Simulation summary

* rhombohedral Cu3NbSeS3 [R3m], valence-band holes: HSE06 + spin-orbit coupling S at carrier concentration 1e+18 cm⁻³ and T = 300 K 513 uV/K, S at carrier concentration 1e+19 cm⁻³ and T = 300 K 324 uV/K, S at carrier concentration 1e+20 cm⁻³ and T = 300 K 165 uV/K, S at carrier concentration 1e+21 cm⁻³ and T = 300 K 70 uV/K
* monoclinic NiHf2S4 [Cm], electron transport: r2SCAN + spin-orbit coupling (remark: The undoped crystal's own electrons and holes change the coefficient by 10 μV/K or more up to 10¹⁸ per cm³ at 300 K, up to 10¹⁹ at 600 K and up to 10²⁰ at 900 K, and the second set's often at heavier doping and lower temperature too. Those values hang on the gap, and on giving electrons and holes the same relaxation time. r2SCAN usually makes a gap too narrow. HSE06 gives these bands a gap of 0.88 eV) S at carrier concentration 1e+18 cm⁻³ and T = 300 K -564 uV/K, S at carrier concentration 1e+19 cm⁻³ and T = 300 K -408 uV/K, S at carrier concentration 1e+20 cm⁻³ and T = 300 K -215 uV/K, S at carrier concentration 1e+21 cm⁻³ and T = 300 K -60 uV/K
* double perovskite NaLa2TaO6, electron transport: r2SCAN + spin-orbit coupling S at carrier concentration 1e+18 cm⁻³ and T = 300 K -682 uV/K, S at carrier concentration 1e+19 cm⁻³ and T = 300 K -484 uV/K, S at carrier concentration 1e+20 cm⁻³ and T = 300 K -291 uV/K, S at carrier concentration 1e+21 cm⁻³ and T = 300 K -120 uV/K
* tetragonal ZnAu2O4 [I4_1/a], electron transport: HSE06 + spin-orbit coupling S at carrier concentration 1e+18 cm⁻³ and T = 300 K -723 uV/K, S at carrier concentration 1e+19 cm⁻³ and T = 300 K -524 uV/K, S at carrier concentration 1e+20 cm⁻³ and T = 300 K -329 uV/K, S at carrier concentration 1e+21 cm⁻³ and T = 300 K -151 uV/K